| Formula | Space group | Case | Theory | Remark | Result |
|---|---|---|---|---|---|
| NiAuZn | I4mm | - | r2SCAN | - | Drude plasma energy ħΩ_p 6.45 eV; root mean square (RMS) electron velocity on the Fermi surface 7.92 ×10⁵ m/s; electrical resistivity times electron MFP 9.84 ×10⁻¹⁶ Ω m²; minimum plasma energy ħω_p 6.10 eV; largest intraband plasma frequency 7.09 eV; figure of merit ρλ along the optimal transport axis 8.83 ×10⁻¹⁶ Ω m² |
| C4H8N3O4P | #1 | - | HSE06+BSE | - | ground-state direct-exciton binding energy 1.909 eV; photon energy of the first optically allowed exciton resonance 2.995 eV; index of refraction at 589 nm (excitons included) 1.833 |
| La4Zn3 | #148 | - | PET-MAD-S 1.6 (machine-learned potential) | - | arithmetic mean of the Voigt and Reuss shear moduli 10.67 GPa; isotropic Young's modulus in the Voigt–Reuss–Hill (VRH) scheme 29.31 GPa; elastic stiffness coefficient c11 57.95 GPa; elastic stiffness coefficient c12 33.91 GPa; elastic stiffness coefficient c13 28.64 GPa; elastic stiffness coefficient c33 52.04 GPa |
| CaMg3Bi3 | #148 | - | HSE06 | - | computed energy gap 0.00 eV |
| SrCuV2O7 | #62 | (101) facet, outermost layer 2 O, subsurface Cu (out of CuV), V (out of CuV), 2 O and 2 O | r2SCAN | - | sphere-integrated magnetic moment of the topmost copper atoms 0.59 μ_B |
| CsK2Rb2F5 | #12 | - | PBEsol+D3(BJ) | - | enthalpy of formation -3.04 eV atom⁻¹ |
| AlAsO3 | #148 | temperature: 600 K | r²SCAN+rVV10 | - | force from third-order IFCs as % of that from second-order IFCs at classical thermal displacements 18; percent of heat-carrying phonon scattering due to four-phonon processes 4; coherence contribution to lattice thermal conductivity in percent 4 |
| InPaO3 | #221 | (100) facet | r2SCAN | may be polar | surface energy 0.91 J m⁻² |